With r2SCAN with spin–orbit coupling, we obtain for the Ti-Mn-Co compound Ti4MnCo (space group P4/mmm) an orbital moment of Co for c-axis magnetisation of 0.035 μ_B.

With r2SCAN with spin–orbit coupling, we obtain for yttrium iron indium germanide (Y3FeIn3Ge2) (space group P-62m) an orbital moment μL of Y for spins parallel to the a axis of -0.001 μ_B and an orbital moment μL of Fe for spins parallel to the a axis of 0.068 μ_B.

With r2SCAN with spin–orbit coupling, we obtain for the La-Co-Cu-Au compound La2CoCuAu (space group Cmcm) an orbital moment of Co for c-axis magnetisation of 0.067 μ_B and a Co orbital moment for magnetization along the b axis of 0.063 μ_B.

Calculations on the Ni-Rh compound NiRh4 (space group Immm) with r2SCAN with spin–orbit coupling yield a Ni orbital moment for magnetization along the b axis of 0.061 μ_B and an orbital moment of Ni for c-axis magnetisation of 0.059 μ_B.

Calculations on vacancy-ordered double perovskite cesium hexachlorotechnetate(IV) with r2SCAN with spin–orbit coupling yield an orbital moment of Cl for c-axis magnetisation of 0.003 μ_B and an orbital moment μL of Cl for spins parallel to the a axis of 0.003 μ_B.

With r2SCAN with spin–orbit coupling, we obtain for VWMnCo9 (space group R3m) an orbital moment of V for c-axis magnetisation of -0.025 μ_B and an orbital moment μL of V for spins parallel to the a axis of -0.016 μ_B.

Calculations on the Ru-Pd compound RuPd4 (space group I4/m) with r2SCAN with spin–orbit coupling yield an orbital moment of Pd for c-axis magnetisation of 0.015 μ_B.

With r2SCAN with spin–orbit coupling, we obtain for rubidium nickel cobalt sulfide (Rb2NiCo2S4) (space group Fmmm) a Co orbital moment for magnetization along the b axis of 0.013 μ_B and an orbital moment μL of Co for spins parallel to the a axis of 0.026 μ_B.

Calculations on Sr2Cu(AsO4)2 (space group C2/m) with r2SCAN with spin–orbit coupling yield an orbital moment of Cu with magnetisation in the [−0.03 1 −0.02] direction of 0.025 μ_B and an orbital moment of Cu with magnetisation in the [1 0.13 0.52] direction of 0.025 μ_B.

With r2SCAN with spin–orbit coupling, we obtain for chromium cobalt boride (CrCoB) (space group Pnma) an orbital moment of Co for c-axis magnetisation of 0.016 μ_B.

With r2SCAN with spin–orbit coupling, we obtain for zirconium vanadium bromide (ZrVBr6) (space group P-31m) an orbital moment of V for c-axis magnetisation of -0.007 μ_B and a μ_orb of V (spins ∥ [1 −1 0]) of -0.004 μ_B.

Calculations on the La-Co-Ag compound La4CoAg3 (space group P4/mmm) with r2SCAN with spin–orbit coupling yield an orbital moment of Co for c-axis magnetisation of 0.068 μ_B and an orbital moment μL of Co for spins parallel to the a axis of 0.067 μ_B.

Calculations on scandium iron carbide (ScFe2C2) (space group Fddd) with r2SCAN with spin–orbit coupling yield an orbital moment μL of Fe for spins parallel to the a axis of 0.002 μ_B.

With r2SCAN with spin–orbit coupling, we obtain for C26H30Cu2N4O10 (space group P-1) an orbital moment of Cu with magnetisation in the [1 −0.58 0.37] direction of 0.025 μ_B and an orbital moment of Cu with magnetisation in the [0.46 1 −0.37] direction of 0.026 μ_B.

Calculations on titanium iron arsenide (TiFeAs) (space group P4/nmm) with r2SCAN with spin–orbit coupling yield an orbital moment of Ti for c-axis magnetisation of -0.005 μ_B.

Calculations on the Ta-Co-Ru-Ir compound TaCoRuIr (space group Pmmm) with r2SCAN with spin–orbit coupling yield a Co orbital moment for magnetization along the b axis of 0.058 μ_B, a Ru orbital moment for magnetization along the b axis of -0.010 μ_B and an orbital moment μL of Co for spins parallel to the a axis of 0.063 μ_B.

Calculations on magnesium chromium telluride (MgCr2Te4) (space group Fd-3m) with r2SCAN with spin–orbit coupling yield an orbital moment μL of Cr for spins parallel to the a axis of 0.017 μ_B and an orbital moment μL of Te for spins parallel to the a axis of 0.008 μ_B.

With r2SCAN with spin–orbit coupling, we obtain for molybdenum iron silicide (Mo2Fe3Si) (space group P6_3/mmc) an orbital moment of Fe for c-axis magnetisation of 0.049 μ_B and an orbital moment of Si for c-axis magnetisation of 0.002 μ_B.

Calculations on bismuth magnesium iridium oxide (BiMgIrO6) (space group P-31c) with r2SCAN with spin–orbit coupling yield an orbital moment of Bi for c-axis magnetisation of 0.003 μ_B and a μ_orb of Bi (spins ∥ [1 −1 0]) of 0.002 μ_B.

Calculations on CaLa3N4 (space group Pm-3m) with r2SCAN with spin–orbit coupling yield an orbital moment μL of La for spins parallel to the a axis of 0.003 μ_B.

Calculations on the Fe-Co-Ir compound FeCo14Ir (space group Amm2) with r2SCAN with spin–orbit coupling yield an orbital moment of Fe for c-axis magnetisation of 0.067 μ_B, an orbital moment of Ir for c-axis magnetisation of 0.061 μ_B, an orbital moment μL of Fe for spins parallel to the a axis of 0.059 μ_B and an orbital moment μL of Ir for spins parallel to the a axis of 0.052 μ_B.

Calculations on titanium iron boride (Ti2FeB2) (space group Cmmm) with r2SCAN with spin–orbit coupling yield an orbital moment of Ti for c-axis magnetisation of -0.006 μ_B and an orbital moment μL of Ti for spins parallel to the a axis of -0.005 μ_B.

Calculations on Mn2In2O7 (space group Fd-3m) with r2SCAN with spin–orbit coupling yield an orbital moment μL of Mn for spins parallel to the a axis of -0.014 μ_B.

With r2SCAN with spin–orbit coupling, we obtain for zirconium vanadium arsenide (Zr6VAs2) (space group P-62m) a V orbital moment for magnetization along the b axis of -0.019 μ_B.

Calculations on yttrium manganese carbide (Y2MnC2) (space group Pnma) with r2SCAN with spin–orbit coupling yield a Mn orbital moment for magnetization along the b axis of -0.004 μ_B.

Calculations on the Nb-Co-Ni-Zn compound NbCoNiZn (space group F-43m) with r2SCAN with spin–orbit coupling yield an orbital moment μL of Nb for spins parallel to the a axis of 0.003 μ_B, an orbital moment μL of Co for spins parallel to the a axis of 0.045 μ_B and an orbital moment μL of Ni for spins parallel to the a axis of 0.029 μ_B.

Calculations on ScFe4Ru (space group F-43m) with r2SCAN with spin–orbit coupling yield an orbital moment μL of Fe for spins parallel to the a axis of 0.036 μ_B and an orbital moment μL of Ru for spins parallel to the a axis of 0.026 μ_B.

Calculations on the Nb-Fe-Ni-Rh compound NbFeNiRh (space group Pmmm) with r2SCAN with spin–orbit coupling yield an orbital moment μL of Nb for spins parallel to the a axis of -0.008 μ_B, an orbital moment μL of Ni for spins parallel to the a axis of 0.002 μ_B, an orbital moment of Nb for c-axis magnetisation of -0.014 μ_B and an orbital moment of Fe for c-axis magnetisation of 0.050 μ_B.

With r2SCAN with spin–orbit coupling, we obtain for the Sc-Mn-Ni compound ScMn3Ni8 (space group P3m1) an orbital moment of Sc for c-axis magnetisation of -0.003 μ_B and an orbital moment μL of Sc for spins parallel to the a axis of -0.003 μ_B.

With r2SCAN with spin–orbit coupling, we obtain for InCrF4 (space group C2/m) an orbital moment of Cr with magnetisation in the [0.06 0 1] direction of -0.026 μ_B.

With r2SCAN with spin–orbit coupling, we obtain for cobalt nickel boride (CoNi2B) (space group Cmcm) a Co orbital moment for magnetization along the b axis of 0.068 μ_B, a Ni orbital moment for magnetization along the b axis of 0.006 μ_B and an orbital moment μL of Co for spins parallel to the a axis of 0.071 μ_B.

Calculations on strontium manganese tin oxide (Sr2MnSn2O8) (space group C2/m) with r2SCAN with spin–orbit coupling yield an orbital moment of Mn with magnetisation in the [−0.01 1 −0.04] direction of -0.016 μ_B.